First-principles data

ZnVO3 (P-1) / r²SCAN / volume: 10.6 Å³ per atom
9R-BaRhO3 / r²SCAN / energy of formation: -1.86 eV per atom
NaAg2EuF8 (I422) / r²SCAN / volume: 13.8 Å³ per atom
Fm-3m ErAs(100) on Fm-3m PbS(100) / r2SCAN+rVV10 / shortest distance across: 2.71 Å
Mo2C (110) (Pnnm), thickness t = 10.4 Å / r2SCAN+D3(BJ)-ATM / density of states within about 0.2 eV of the Fermi level: 0.594 states/eV per atom
K2LiTaO4 (I-4) / r2SCAN + SOC / valence spin splitting: 10 meV / conduction spin splitting: 0.00 meV
VTiCN (R3m), point defect O_N (next to 6 Ti), 1 out of 8 / HSE06 / substitution energy: -1.61 eV
MgZrTeO6 (P312) / PBEsol / calculated smallest direct gap: 2.354 eV
Ca2ScAu2 (P4/mbm) / r²SCAN / resistivity times mean free path along worst axis: 28.1 ×10⁻¹⁶ Ω m²
Ce3CuGeS7 (10-10) (P6_3), S termination above S and Ce / r²SCAN / surface energy: 0.63 J/m²
3R-ZnIn2S4 / r2SCAN+rVV10 / field gradient Vzz (Zn): 8.46 ×10²¹ V/m² / field gradient's asymmetry (Zn): 0.00 / quadrupole coupling size (Zn): 25.0 MHz / highest NQR line (Zn): 7.49 MHz
orthorhombic perovskite NaCoF3 / r2SCAN+U shifted to the HSE06 gap / refractive index at long wavelengths: 1.47 / electronic permittivity: 2.15 / refractive index at 589 nm: 1.48 / birefringence at long wavelengths: 0.004 / birefringence at 589 nm: 0.004 / Abbe number: 70 [lab value: refractive index 1.455 (at 589 nm)]
Pb3CdSnTe5 (R3m), -0.8% isotropic strain within the (0001) plane / PET-OMAD-S (machine-learned potential) / energy relative to the unstrained cell: 0.581 meV/atom / mean in-plane stress, positive in tension: -0.367 GPa
Y3SnTe2 (C2/c) / r2SCAN+rVV10 / permittivity at 633 nm (ε1): 7.2 / permittivity at 633 nm (ε2): 9.7
In2Se3 (P-3m1) / r2SCAN+rVV10 / mean Bader charge (In): 1.21 e / mean Bader charge (Se): -0.81 e
TiPdPtGa (I-4m2) / r²SCAN / net moment: 0.23 μB per atom